We ran r2SCAN on Ga on Zn's site next to a vacancy of Zn in InGaZnO4 (P2/m) (an ordered alloy) (remark: the host may rearrange around Ga_Zn–v_Zn(+2); a lower state of Ga_Zn–v_Zn(+2) may be missing; the host may rearrange around v_Zn(+1); a lower state of v_Zn(+1) may be missing) and found that its binding energy for (Ga_Zn–V_Zn)²⁺ from Ga_Zn⁺ + V_Zn⁺ (energy cost of separating the pair) is 0.10 eV.
When Ag3Cu2F7 (I4/mmm, No. 139) is calculated with r2SCAN, the shear modulus is 10.9 GPa, the Young's modulus (Y) is 31.3 GPa, the Poisson ratio (ν) is 0.44, the density ρ is 6.20 g/cc, the bulk modulus is 80.7 GPa and the universal anisotropic index is 1.7.
When C14H14ClN3O (P-1, No. 2) is calculated with r2SCAN+rVV10, the magnitude of CQ(Cl) is 68.8 MHz and the position of the highest-frequency peak in the chlorine NQR spectrum is 34.4 MHz.
We ran PBEsol on FeCuC5N6O (I4mm) and found that its volume per atom is 19.2 Å³/atom.
When SnMo3S5Te3 (P3m1, No. 156) is calculated with r2SCAN+D3(BJ), the lowest zone-center optical phonon frequency (negative if imaginary) is 15.80 cm^-1.
We ran r2SCAN+rVV10 on SnGeTe3 (P-31m, No. 162) (evaluated at temperature T = 300 K) and found that its median group velocity of heat-carrying phonons along the direction of lowest thermal conductivity is 0.82 km/s and its median relaxation time of heat-carrying phonons along the lowest-κ direction is 27 ps.
We ran r2SCAN on a MnCoGa2(100) slab (P4/mmm, No. 123) (top layer MnCo, then 2 Ga) and found that its work function Φ is 3.99 eV.
When Ru3Ir (P6_3/mmc, No. 194) is calculated with HISS, the electronic DOS in a window of about ±0.4 eV centered on the Fermi energy is 0.610 states/eV per atom.
When Cs3AlAs2 (P2_1/c, No. 14) is calculated with r2SCAN+rVV10, the hull distance is 3 meV atom⁻¹, the cohesive energy per atom is 2.72 eV atom⁻¹ and the density ρ is 4.02 g/cc.
When ordered Nb0.5Ta0.5Al3 (C2/m, No. 12) is calculated with PET-OMAD-S (machine-learned potential), the ΔEf is -0.36 eV atom⁻¹.
We ran r2SCAN+rVV10 on C17H14ClFN2O (P-1, No. 2) and found that its electron effective mass in a direction tilted 19 degrees from the perpendicular to the ab plane is 22 m₀ and its electron mass 13° off the [110] direction is 49 m₀.
We ran r2SCAN+rVV10 on MgIn4SnSe8 (R3m, No. 160) and found that its In 5s orbital occupancy per atom is 1.0, its DOS-weighted average of E − EF over occupied In 5s states is -6.96 eV, its In 5p orbital occupancy per atom is 1.6, its Sn 5s orbital occupancy per atom is 1.8, its DOS-weighted average of E − EF over occupied Sn 5s states is -5.76 eV and its Sn 5p orbital occupancy per atom is 1.8.
We ran r2SCAN+rVV10 on amorphous Si0.91Al0.09O1.702N0.168 (remark: a learned potential made the glass) and found that its density ρ is 2.305 g/cc, its Young's modulus (Y) is 80.741 GPa, its mean number of nearest neighbours around a cation is 3.995, its average bond length is 1.646 Å and its energy of formation is -2.762 eV atom⁻¹.
When Ba3SiBr2 (C2/m, No. 12) is calculated with r2SCAN+rVV10 shifted to the HSE06 gap, the computed E_onset − Eg is 0.15 eV, the direct absorption onset at α = 10 μm⁻¹ is 1.18 eV, the 589 nm absorption coefficient due to k-conserving transitions is 22 per μm and the theoretical maximum power conversion efficiency of a 0.5 μm thick solar cell from direct absorption is 13.8 %.
We ran r2SCAN on ZnSnO3 (Pnma, No. 62) and found that its O 2p orbital occupancy per atom is 5.1 and its occupied O 2p band centre relative to the VBM is -2.29 eV.
When Pb4Se2STe (Cm, No. 8) (under uniaxial strain of +2% in the [001] direction) is calculated with PET-MAD-S 1.6 (machine-learned potential), the lowest zone-center optical phonon frequency (negative if imaginary) is 16.47 cm^-1.